Formula  Space group  Functional  Result
Ba₂MgUO₆  Fm3̄m  DFT-r2SCAN  position of the highest-frequency peak in the oxygen NQR spectrum 0.122 MHz
Cs₂LiTlCl₆  Fm3̄m  r²SCAN+rVV10  position of the highest-frequency peak in the chlorine NQR spectrum 14.3 MHz